Simulation summary

niobium selenide NbSe₅ (#63) by r2SCAN+D4 => magnetic moment 0.00 μB per formula unit
Ca-La-Pd-Ga compound CaLaPdGa (#38) by r2SCAN => magnetic moment 0.00 μB per formula unit
Mg4GeSi (R-3m) by r2SCAN => magnetic moment 0.00 μB per formula unit
barium mercury niobium oxide Ba₃HgNb₂O₉ (#164) by r2SCAN => magnetic moment 0.00 μB per formula unit
Mg₆OsS₆O₂ (#139) by TM (remark: another spin order may be lower) => magnetic moment 2.00 μB per formula unit
barium nickel oxide Ba₄NiO₆ (#167) by r2SCAN+U => magnetic moment 0.00 μB per formula unit
Zr6MnAu (I4/mmm) by r2SCAN => magnetic moment 2.4 μB per formula unit
Zr₃SiC (#63) by r2SCAN => magnetic moment 0.00 μB per formula unit